Formula	Symmetry	Method	Remark	ΔH_f [eV atom⁻¹]	measured
Zr2NiIn5	P4_2/mnm	r2SCAN	-	-0.4	-
BaSr2RhO5	Immm	r2SCAN	-	-2.4	-
Ge2SnSiP4	I-4	PBEsol	doubtful: it relaxed to a cell whose proportions differ from the given one's by over 8%	0.1	-
SiO2	I-43m	r2SCAN	-	-3.0	SiO2 (phase not stated): formation enthalpy = -911 kJ/mol
CaTeF6	C2/m	SevenNet-l3i5 (machine-learned potential)	-	-2.8	-
KMn2InBr6	C2/c	r²SCAN+U+rVV10	-	-1.2	-
τ-phase Tm2Ni21B6	-	r2SCAN	-	-0.3	-
NbTi3C2Si2	Pmm2	PBEsol	-	-0.3	-
V2TaIr	P4_2/mmc	r2SCAN	-	-0.5	-
Sr2AuBi2	C2/m	r²SCAN+rVV10	-	-0.8	-
Ba2Ca2Au4BiSb3	Cm	PBEsol	-	-0.9	-
K2InCoO4	Cm	r²SCAN+rVV10	doubtful: it includes the strain energy of another functional's geometry	-1.5	-
ScPt2In	P4/mmm	r2SCAN	-	-1.0	-
Zr2NbSnS8	P2/m	r²SCAN+D3(BJ)	-	-1.4	-
Cs2LiCrO4	Cc	r²SCAN+U	-	-2.1	-
Ga2TeS	P63mc	vdW-DF-cx	doubtful: it includes the strain energy of another functional's geometry	-0.5	-
Y2Rh5Zn5	Pmmm	r2SCAN	-	-0.6	-
TaW2Cu	Fm-3m	RPA@PBEsol	doubtful: it includes the strain energy of another functional's geometry	0.4	-
LaAu3C3	P3m1	r2SCAN	-	-0.4	-
Pb2Ge3	C2/m	optB86b-vdW	doubtful: it includes the strain energy of another functional's geometry	0.2	-
Ba2Sr2Bi2O	I4/mmm	r²SCAN+rVV10	-	-1.8	-
AgSn2Bi3	P4bm	r²SCAN+rVV10	-	0.1	-
CGe2Pb3Si2	Cm	PBEsol	-	0.5	-
SrYMnS4	P-1	r2SCAN	-	-1.8	-